Calculated properties

crystal; symmetry; theory; result
SrCa2Mg3 intermetallic; P4/mmm; r²SCAN; "shear modulus 13.5 GPa; elastic modulus 34.3 GPa; Poisson's ratio σ 0.27; crystallographic density Dx 2.01 g/cm^3; K 24.3 GPa; universal anisotropic index 3.8"
PbGe2O6; Pbcn; r²SCAN; "shear modulus 89 GPa; elastic modulus 231 GPa"